DFT results

Task: estimate the PET-OMat-S (machine-learned potential) result for rock-salt TaC in Fm-3m, No. 225 ((111)-plane biaxial strain: -1.2%).
Answer: energy relative to the unstrained cell 5.453 meV/atom and mean in-plane stress, positive in tension -6.593 GPa

Task: estimate the r2SCAN result for Sc2Te2Se in Cc, No. 9 (shear strain of +1.5% between the [010] and [001] directions).
Answer: energy relative to the unstrained cell 0.726 meV/atom and shear stress 0.546 GPa

Q: What does CHGNet 0.3.0 (machine-learned potential) give for δ-AuSn (+2% (0001) biaxial strain, out-of-plane dimension fixed)?
A: The energy relative to the unstrained cell is 6.992 meV/atom and the mean in-plane stress, positive in tension is 1.934 GPa.

Q: What does r2SCAN give for LiCuZnHfS4 in P222 (-2% uniaxial strain along [010])?
A: The energy relative to the unstrained cell is 0.986 meV/atom and the uniaxial stress, positive in tension is -0.738 GPa.

Q: What does PBEsol give for Cd2Be4Se3Te3 in P3m1, No. 156 (+2.4% (0001) biaxial strain, out-of-plane dimension fixed)?
A: The energy relative to the unstrained cell is 9.561 meV/atom and the mean in-plane stress, positive in tension is 2.745 GPa.

Task: estimate the r2SCAN+rVV10 result for CsCdTlCl6 in P312, No. 149 ((0001)-plane biaxial strain: -0.75%).
Answer: energy relative to the unstrained cell 0.343 meV/atom and mean in-plane stress, positive in tension -0.209 GPa

Q: What does PBEsol give for AlBNAs in R3m, No. 160 (-3% (11-20) biaxial strain, out-of-plane dimension fixed)?
A: The energy relative to the unstrained cell is 29.51 meV/atom and the mean in-plane stress, positive in tension is -13.37 GPa.

Task: estimate the PET-OMat-S (machine-learned potential) result for Ti3Pd2PtGe2Si in Amm2 (+2% uniaxial strain along [001]).
Answer: energy relative to the unstrained cell 2.858 meV/atom and uniaxial stress, positive in tension 2.984 GPa

Task: estimate the LAK result for delafossite AgAlO2 in R-3m, No. 166 ((0001)-plane biaxial strain: -0.5%).
Answer: energy relative to the unstrained cell 0.825 meV/atom and mean in-plane stress, positive in tension -1.972 GPa

Q: What does PET-OMAD-S (machine-learned potential) give for CaCu4P2 in R-3m, No. 166 ((0001)-plane biaxial strain: +1%)?
A: The energy relative to the unstrained cell is 2.220 meV/atom and the mean in-plane stress, positive in tension is 2.441 GPa.

Task: estimate the N12 result for rock-salt CaO in Fm-3m, No. 225 ((111)-plane biaxial strain: -0.8%).
Answer: energy relative to the unstrained cell 1.643 meV/atom and mean in-plane stress, positive in tension -2.046 GPa

Task: estimate the PET-OMat-S (machine-learned potential) result for Co2ZrSi2 in I4/mmm, No. 139 (uniaxial strain ∥ [100]: -3%, transverse dimensions constant).
Answer: energy relative to the unstrained cell 11.27 meV/atom and uniaxial stress, positive in tension -8.963 GPa

Q: What does r2SCAN give for NaCl in R3m, No. 160 (+3% (11-20) biaxial strain, out-of-plane dimension fixed)?
A: The energy relative to the unstrained cell is 5.099 meV/atom and the mean in-plane stress, positive in tension is 1.048 GPa.

Q: What does PBEsol give for AlInB8P6Sb4 in Pm, No. 6 (uniaxial [010] strain of +1%)?
A: The energy relative to the unstrained cell is 0.896 meV/atom and the uniaxial stress, positive in tension is 1.935 GPa.

Task: estimate the r2SCAN result for CsK2Rb2F5 in C2/m, No. 12 (uniaxial [001] strain of -1%).
Answer: energy relative to the unstrained cell 0.178 meV/atom and uniaxial stress, positive in tension -0.258 GPa

Task: estimate the PET-OMat-S (machine-learned potential) result for Hf3NbC2Si2 in P3m1, No. 156 (uniaxial [1-100] strain of +1.5%).
Answer: energy relative to the unstrained cell 2.249 meV/atom and uniaxial stress, positive in tension 3.117 GPa